{"formula": "SbPSSe2", "sg": "Cm", "xc": "rVV10", "remark": "doubtful: the cell and its end members may not have kept one structure", "energy of mixing ΔE_mix (reference states: P2SSe2 and Sb2SSe2, both in space group C2/m) [meV per atom]": 38.26}